Crystal & Symmetry & Theory & Remark & Result \\
\hline
tetragonal HfFe$_4$Zn$_2$Ge & P4/mmm & r2SCAN & - & conventional cell volume (8 atoms) 108.4 Å³; volume per atom 13.55 Å³ \\
RbMgCuTe2 & I-4m2 & OFR2 & - & cell volume (10 atoms) 289.2 Å³ \\
monoclinic K$_2$PdF$_4$ (potassium tetrafluoropalladate(II)) & C2/m & r2SCAN & - & unit-cell volume (14 atoms) 240.1 Å³ \\
monoclinic HfW$_3$C$_2$N$_2$ & C2/m & r2SCAN & - & unit cell volume (Z = 2) 172.8 Å³ \\
InGaAl8As8Sb2 & Pm & r2SCAN & - & unit-cell volume (20 atoms) 492.9 Å³ \\
triclinic C$_7$H$_6$BrN$_3$O & P$\bar{1}$ & r2SCAN+rVV10 & - & conventional cell volume (Z = 2) 374.8 Å³ \\
monoclinic TiAl$_6$ & C2/m & HSE06 & - & unit cell volume 229.8 Å³; number of atoms in the cell 14; volume per atom 16.41 Å³ \\
triclinic NaTi$_2$V$_6$O$_{13}$ & P1 & PBE+U & - & conventional cell volume 255.6 Å³; number of formula units Z 1; volume per atom 11.62 Å³ \\
tetragonal LaZnSbO & P4/nmm & r2SCAN+rVV10 & - & unit-cell volume 168.7 Å³; number of atoms in the cell 8; volume per atom 21.09 Å³ \\
rhombohedral Pt$_4$Pd & R$\bar{3}$m & r2SCAN+D3(BJ)-ATM & - & cell volume V (hexagonal axes) 226.6 Å³; number of atoms in the cell 15 \\
monoclinic YInSe$_2$S & Cm & rev-vdW-DF2 & - & unit cell volume (20 atoms) 551.2 Å³ \\
trigonal MgCo$_2$O$_3$ & P3m1 & CHGNet 0.3.0 (machine-learned potential) & not the ground state & volume of the unit cell 73.59 Å³; number of atoms in the cell 6 \\